At the r²SCAN level, InRh₂Ba₂ (Immm) shows a 5p-projected electron count per Ba site in the occupied bands of 5.9, a band center ε_5p − EF of occupied Ba states of -13.69 eV, a 4d-projected electron count per Rh site in the occupied bands of 8.7, a band center ε_4d − EF of occupied Rh states of -1.80 eV, a 5s-projected electron count per In site in the occupied bands of 1.5 and a band center ε_5s − EF of occupied In states of -5.76 eV.

At the r²SCAN level, Pb₄Pt (P4/nbm) shows a 5d-projected electron count per Pt site in the occupied bands of 9.1, a band center ε_5d − EF of occupied Pt states of -3.24 eV, a 6s-projected electron count per Pb site in the occupied bands of 1.8, a band center ε_6s − EF of occupied Pb states of -8.28 eV, a 6p-projected electron count per Pb site in the occupied bands of 2.2 and a band center ε_6p − EF of occupied Pb states of -2.97 eV.

At the r²SCAN level, Zr2IrGa2 (P4/mnc) shows a 4d-projected electron count per Zr site in the occupied bands of 3.0, a band center ε_4d − EF of occupied Zr states of -2.27 eV, a 5d-projected electron count per Ir site in the occupied bands of 7.9, a band center ε_5d − EF of occupied Ir states of -2.87 eV, a 4s-projected electron count per Ga site in the occupied bands of 1.1 and a band center ε_4s − EF of occupied Ga states of -7.18 eV.

According to r²SCAN, Eu2AmTaO6 (P21/c) has a 5d-projected electron count per Eu site in the occupied bands of 0.9, an occupied Eu 5d band center relative to the valence band maximum of -5.27 eV, a 4f-projected electron count per Eu site in the occupied bands of 6.8, an occupied Eu 4f band center relative to the valence band maximum of -0.29 eV, a 6d-projected electron count per Am site in the occupied bands of 1.1 and an occupied Am 6d band center relative to the valence band maximum of -5.50 eV.